{"formula": "Ca₂CuGa₃", "sg": "Cm", "xc": "DFT-r2SCAN", "plasma frequency [eV]": 4.07, "rms Fermi velocity [×10⁵ m/s]": 5.03, "resistivity times mean free path [×10⁻¹⁶ Ω m²]": 17.3, "lowest plasma frequency [eV]": 3.28, "highest plasma frequency [eV]": 4.87, "resistivity times mean free path along best axis [×10⁻¹⁶ Ω m²]": 12.4}
{"formula": "BiPt₃O₈", "sg": "P6₃mc", "xc": "DFT-r2SCAN", "plasma frequency [eV]": 1.60, "rms Fermi velocity [×10⁵ m/s]": 2.57, "resistivity times mean free path [×10⁻¹⁶ Ω m²]": 58.2, "lowest plasma frequency [eV]": 0.55, "highest plasma frequency [eV]": 2.67, "resistivity times mean free path along best axis [×10⁻¹⁶ Ω m²]": 22.3}
{"formula": "Li₂Pt", "sg": "P6/mmm", "xc": "DFT-r2SCAN", "plasma frequency [eV]": 5.96, "rms Fermi velocity [×10⁵ m/s]": 9.10, "resistivity times mean free path [×10⁻¹⁶ Ω m²]": 13.3, "lowest plasma frequency [eV]": 3.95, "highest plasma frequency [eV]": 8.68, "resistivity times mean free path along best axis [×10⁻¹⁶ Ω m²]": 6.68}
{"formula": "CeAm4N5", "sg": "R-3m", "xc": "DFT-r2SCAN", "plasma frequency [eV]": 1.65, "rms Fermi velocity [×10⁵ m/s]": 1.27, "resistivity times mean free path [×10⁻¹⁶ Ω m²]": 27.8, "lowest plasma frequency [eV]": 0.03, "highest plasma frequency [eV]": 2.02, "resistivity times mean free path along best axis [×10⁻¹⁶ Ω m²]": 18.5}
{"formula": "Sc₄Co₂PtZn", "sg": "R3̄m", "xc": "DFT-r2SCAN", "plasma frequency [eV]": 2.61, "rms Fermi velocity [×10⁵ m/s]": 2.97, "resistivity times mean free path [×10⁻¹⁶ Ω m²]": 22.9, "lowest plasma frequency [eV]": 2.10, "highest plasma frequency [eV]": 2.83, "resistivity times mean free path along best axis [×10⁻¹⁶ Ω m²]": 19.3}
{"formula": "Y₁₀Ge₃Bi₃", "sg": "P6̄2m", "xc": "DFT-r2SCAN", "plasma frequency [eV]": 2.15, "rms Fermi velocity [×10⁵ m/s]": 2.75, "resistivity times mean free path [×10⁻¹⁶ Ω m²]": 31.0, "lowest plasma frequency [eV]": 2.10, "highest plasma frequency [eV]": 2.25, "resistivity times mean free path along best axis [×10⁻¹⁶ Ω m²]": 28.6}
{"formula": "Y3SiS2", "sg": "Immm", "xc": "DFT-r2SCAN", "plasma frequency [eV]": 4.06, "rms Fermi velocity [×10⁵ m/s]": 7.39, "resistivity times mean free path [×10⁻¹⁶ Ω m²]": 22.7, "lowest plasma frequency [eV]": 3.70, "highest plasma frequency [eV]": 4.46, "resistivity times mean free path along best axis [×10⁻¹⁶ Ω m²]": 20.1}
{"formula": "CoNiPd₁₄", "sg": "Amm2", "xc": "DFT-r2SCAN", "plasma frequency [eV]": 4.69, "rms Fermi velocity [×10⁵ m/s]": 3.42, "resistivity times mean free path [×10⁻¹⁶ Ω m²]": 10.1, "lowest plasma frequency [eV]": 3.91, "highest plasma frequency [eV]": 5.26, "resistivity times mean free path along best axis [×10⁻¹⁶ Ω m²]": 8.20}
{"formula": "PdGaSi", "sg": "F4̄3m", "xc": "DFT-r2SCAN", "plasma frequency [eV]": 7.44, "rms Fermi velocity [×10⁵ m/s]": 11.1, "resistivity times mean free path [×10⁻¹⁶ Ω m²]": 10.3}
{"formula": "Sr3Ge2Si2", "sg": "C2/m", "xc": "DFT-r2SCAN", "plasma frequency [eV]": 2.41, "rms Fermi velocity [×10⁵ m/s]": 4.75, "resistivity times mean free path [×10⁻¹⁶ Ω m²]": 43.1, "lowest plasma frequency [eV]": 1.53, "highest plasma frequency [eV]": 2.78, "resistivity times mean free path along best axis [×10⁻¹⁶ Ω m²]": 29.9}
{"formula": "TmRh₂Ge₂", "sg": "I4/mmm", "xc": "DFT-r2SCAN", "plasma frequency [eV]": 4.16, "rms Fermi velocity [×10⁵ m/s]": 4.84, "resistivity times mean free path [×10⁻¹⁶ Ω m²]": 16.2, "lowest plasma frequency [eV]": 3.51, "highest plasma frequency [eV]": 5.23, "resistivity times mean free path along best axis [×10⁻¹⁶ Ω m²]": 11.5}
{"formula": "Yb₂RhOsO₆", "sg": "C2/m", "xc": "DFT-r2SCAN", "plasma frequency [eV]": 0.70, "rms Fermi velocity [×10⁵ m/s]": 0.45, "resistivity times mean free path [×10⁻¹⁶ Ω m²]": 55.6, "lowest plasma frequency [eV]": 0.47, "highest plasma frequency [eV]": 0.87, "resistivity times mean free path along best axis [×10⁻¹⁶ Ω m²]": 36.1}
{"formula": "FePd₅Ag₂", "sg": "I4/mmm", "xc": "DFT-r2SCAN", "plasma frequency [eV]": 3.33, "rms Fermi velocity [×10⁵ m/s]": 3.22, "resistivity times mean free path [×10⁻¹⁶ Ω m²]": 21.1, "lowest plasma frequency [eV]": 2.23, "highest plasma frequency [eV]": 3.76, "resistivity times mean free path along best axis [×10⁻¹⁶ Ω m²]": 16.4}
{"formula": "Pd₁₂PtCu₆", "sg": "R3̄", "xc": "DFT-r2SCAN", "plasma frequency [eV]": 2.68, "rms Fermi velocity [×10⁵ m/s]": 1.77, "resistivity times mean free path [×10⁻¹⁶ Ω m²]": 14.6, "lowest plasma frequency [eV]": 2.59, "highest plasma frequency [eV]": 2.85, "resistivity times mean free path along best axis [×10⁻¹⁶ Ω m²]": 13.8}
{"formula": "La₃Rh₂Cu₂Ge₂Si₂", "sg": "Immm", "xc": "DFT-r2SCAN", "plasma frequency [eV]": 3.19, "rms Fermi velocity [×10⁵ m/s]": 3.84, "resistivity times mean free path [×10⁻¹⁶ Ω m²]": 19.5, "lowest plasma frequency [eV]": 3.11, "highest plasma frequency [eV]": 3.24, "resistivity times mean free path along best axis [×10⁻¹⁶ Ω m²]": 17.9}
{"formula": "SrRh₃Sn₂", "sg": "P6/mmm", "xc": "DFT-r2SCAN", "plasma frequency [eV]": 4.01, "rms Fermi velocity [×10⁵ m/s]": 6.22, "resistivity times mean free path [×10⁻¹⁶ Ω m²]": 20.7, "lowest plasma frequency [eV]": 2.38, "highest plasma frequency [eV]": 6.07, "resistivity times mean free path along best axis [×10⁻¹⁶ Ω m²]": 9.91}